First-principles data

Compound  Space group  Functional  Density ρ [g/cm³]  E_hull (compound itself excluded from the hull) [meV/atom]  Cohesive energy [eV per atom]  Electronic density of states at the Fermi level N(EF) [per eV per atom]
Fe2Co3  I4/mmm, #139  r2SCAN  8.48  0  4.88  0.42